Calculated properties

At the HSE06 level, interstitial O in Ag2Mo2O7 [P-1] (remark: further charges may be stable) shows a (0/−2) thermodynamic transition level above the valence band edge of 1.54 eV and a (0/−2) thermodynamic transition level below the conduction band edge of 1.55 eV.